{"formula": "Ru₂Ge₃", "sg": "P4̄c2", "xc": "HSE06", "theoretical bandgap [eV]": 0.8, "experiment": "band gap 0.34 eV (tetragonal (high-temperature), high-temperature phase, from resistivity, resistivity vs temperature)"}
{"formula": "Ba₂GaNbO₆", "sg": "Fm3̄m", "case": "oxygen self-interstitial (Oᵢ), at the chemical potential limit most favorable to the defect", "xc": "r²SCAN with HSE06 band edges", "remark": "further charges may be stable", "energy of defect formation with the Fermi level at the gap centre [eV]": 3.21}
{"formula": "Sr₂Rh₄BiSb₃", "sg": "P4̄m2", "xc": "r2SCAN", "Sb 5s orbital occupancy per atom": 1.6, "centre of gravity of the occupied Sb 5s states with respect to the Fermi energy [eV]": -10.07, "Sb 5p orbital occupancy per atom": 3.6, "centre of gravity of the occupied Sb 5p states with respect to the Fermi energy [eV]": -3.67}
{"formula": "C₂₆H₆F₄N₄S₄", "sg": "P1̄", "xc": "r²SCAN+rVV10", "CBM effective mass [mₑ]": 1.70}
{"formula": "La₅Ga₂Te", "sg": "I4/mcm", "xc": "r2SCAN", "modulus of rigidity [GPa]": 18.2, "Young's modulus [GPa]": 47.7, "Poisson's ratio σ": 0.31, "theoretical density [g/cc]": 6.41, "bulk modulus B [GPa]": 41.6}
{"formula": "Zn₂Si₂As₃P", "sg": "C2", "case": "absolute temperature 600 K", "xc": "r2SCAN", "frequency at which the normalised accumulated lattice thermal conductivity reaches 50% [cm⁻¹]": 48, "frequency at which the normalised accumulated lattice thermal conductivity reaches 90% [cm⁻¹]": 96}
{"formula": "Na₂CdCl₄", "sg": "Pbam", "case": "CB electrons", "xc": "HSE06 + spin-orbit coupling", "Seebeck coefficient at 300 K and a carrier concentration of 1e+18 cm⁻³ [μV/K]": -380, "Seebeck coefficient at 300 K and a carrier concentration of 1e+19 cm⁻³ [μV/K]": -192, "Seebeck coefficient at 300 K and a carrier concentration of 1e+20 cm⁻³ [μV/K]": -58}
{"formula": "Ca2ZnWN4", "sg": "Pmn21", "xc": "r2SCAN", "dominant Raman mode frequency [cm⁻¹]": 907, "area % of the strongest Raman peak": 24, "scattering efficiency of the strongest Raman-active phonon [×10⁻⁹ per cm per sr]": 270, "Raman scattering efficiency dS/dΩ summed over all modes [×10⁻⁹ per cm per sr]": 1100, "directionally averaged high-frequency permittivity": 5.24}